| Compound | Symmetry | Functional | Static dielectric constant |
|---|---|---|---|
| Ca2ThS4 | Cmmm | r²SCAN | 11.1 |
| Ga$_{3}$AlSe$_{4}$ | No. 186 | r2SCAN and r2SCAN+rVV10 | 8.6 |